DFT results

| Formula | Space group | Functional | Result |
|---|---|---|---|
| ZnSr₂SeO₆ | Fm3̄m | sX-LDA | unit-cell volume (Z = 4) 435.9 Å³ |
| LiSbSeS | Pm | DFT-PBE | unit-cell volume (8 atoms) 189.3 Å³ |